First-principles data

## Ni24Ru3OsZn4 (space group P4/mmm, #123)
r²SCAN results
magnetic moment: 21.49 μB per formula unit

## aluminum niobate (AlNbO4) (space group I4_1md, #109)
HSE results
magnetic moment: 0.00 μB per formula unit

## Ti3Cr3GaGe2 (space group Pnma, #62)
r²SCAN results
magnetic moment per formula unit: 0.00 μB

## Mo3MnSn2C2 (space group P3m1)
r²SCAN results
remark: another spin order may be lower
magnetic moment: 2.69 μB/formula unit

## UHg2 (space group P6/mmm, #191)
r²SCAN results
remark: other calculations of this phase find no net moment
magnetic moment per formula unit: 3.39 μB

## MgHgSe2 (space group R-3m, #166)
r²SCAN results
total magnetic moment: 0.00 μB/formula unit

## VCo (space group Pm-3m, #221)
GGA-PBEsol results
magnetic moment per formula unit: 1.82 μB

## FeRhNi6 (space group Fmmm, #69)
GAM results
remark: another spin order may be lower
net moment: 7.98 μB/formula unit

## CuZnO2 (space group P-4m2, #115)
r²SCAN results
total magnetic moment per formula unit: 1.0 μB

## CoNi2Cu3Al6 (space group Pm, #6)
DFT-LDA results
magnetic moment: 0.00 μB per formula unit

## Hf3B3N (space group R-3m, #166)
r²SCAN results
net moment: 0.00 μB/formula unit

## HgNb2O6 (space group C2/m, #12)
r²SCAN results
magnetic moment: 0.00 μB/formula unit

## BiAm3Sn4O14 (space group R-3m)
r²SCAN results
total magnetic moment per formula unit: 18.00 μB

## AgPb2ReO6 (space group P-1, #2)
r²SCAN results
magnetic moment: 0.00 μB per formula unit

## BeMnS2 (space group I-42d)
DFT-LDA results
magnetic moment: 0.00 μB/formula unit

## RbZn2AsTe (space group P3m1, #156)
HSE results
total magnetic moment: 0.00 μB/formula unit